First-principles data

- K2NbO3(OH) (P1): at 0 K, r2SCAN largest clamped electro-optic coefficient 30.28 pm/V, maximum clamped electro-optic figure of merit n³r 199.8 pm/V, maximum ratio of clamped n³r to the dielectric constant in the field direction 10.99 pm/V
- rock-salt ScN (Fm-3m), +1% uniaxial strain along [001]: RPBE (remark: doubtful: so small a gap may close between the k-points) theoretical band gap 0.04 eV [measured: unstrained ScN (Fm-3m): band gap 0.9 eV]